Compound  Space group  Case  Theory  Remark  Result
orthorhombic ScNbIr2Sb2  Pmn21, no. 31  -  r2SCAN  -  single-crystal elastic constant C44 78.9 GPa; single-crystal elastic constant C55 77.6 GPa; single-crystal elastic constant C66 66.5 GPa
TaSe2  Pm  -  r2SCAN+rVV10  -  Ta 5d orbital occupancy per atom 3.9; Se 4p orbital occupancy per atom 4.3; band center ε_4p − E_VBM of occupied Se states -2.99 eV
tetragonal MgZrRh  P4/nmm, no. 129  -  r2SCAN  -  worst-axis ρ_0λ 23.9 ×10⁻¹⁶ Ω m²
orthorhombic MgZnPdO4  Imma, no. 74  T/K = 300  r2SCAN  -  frequency at 50% cumulative lattice thermal conductivity 68 cm⁻¹; frequency at 90% cumulative lattice thermal conductivity 198 cm⁻¹
monoclinic Li4ScSbO6  C2, no. 5  121Sb Mössbauer spectrum  r2SCAN  -  δ_IS (Sb, rel. to InSb) 8.03 mm/s; eQV_zz(Sb) 0.55 mm/s; V_zz(Sb) -1.25 ×10²¹ V/m²; electric field gradient asymmetry η at the antimony nucleus 0.71
triclinic PdPtSn2S8  P-1, no. 2  -  SevenNet-l3i5+D3(BJ) (machine-learned potential)  -  Hill shear modulus 17.01 GPa; E_VRH 45.57 GPa; highest Gamma-point phonon wavenumber of the calculated cell 335.5 cm⁻¹; ΔH_mix relative to PdSnS4 (C2/m) and PtSnS4 (C2/m) -3.559 meV per atom; ν_VRH 0.339
rock-salt TaC  -  manganese–vacancy pair moving on the tantalum sublattice  r2SCAN  The lowest form has the vacancy as far from the guest as the definition allows, so they may repel, and be kept together only by the definition  three-dimensional migration energy 4.81 eV; highest TS energy among impurity hops 2.12 eV
RuSi3  P1  -  r2SCAN  -  density 4.94 g/cm^3; ΔE vs. competing phases 91 meV per atom
tetragonal CaNi2P2  I4/mmm, no. 139  -  r2SCAN  -  Ni quadrupolar coupling constant C_Q (absolute value) 5.31 MHz; frequency of the uppermost Ni NQR line 2.65 MHz; V_zz(P) 6.05 ×10²¹ V/m²; electric field gradient asymmetry η at the phosphorus nucleus 0.00
Fe2Co3Ni4  C2/m  Pd substituting for Ni (next to 5 Co, 2 Fe and 5 Ni), 1 in 16  r2SCAN  -  energy of substitution 0.27 eV
CuP4  -  thin film exposing the (010) face, thickness ~7 Å, As replacing the outermost P atoms  HSE06  -  DOS within ~0.2 eV of E_F 0.248 states/eV per atom
beta-Ca(BH4)2  P42/m, no. 84  -  r2SCAN  -  average on-site IFC (Ca) 75 N/m; average on-site IFC (B) 510 N/m; average on-site IFC (H) 144 N/m
monoclinic Sc6TeSe3(10-3) surface  P21/m, no. 11  -  r2SCAN  -  work function Φ 3.24 eV
rhombohedral ScTi2AsO6  R3, no. 146  -  HSE06  -  highest spin magnetic moment among all atomic sites 1.167 μ_B
monoclinic BeGeAsP  Cc, no. 9  -  r2SCAN  -  max. principal κ_L (300 K, BTE, r2SCAN) 50.49 W/m-K
cubic Er3InN  Pm-3m, no. 221  -  r2SCAN  4f levels left out  calculated E_gap 0.00 eV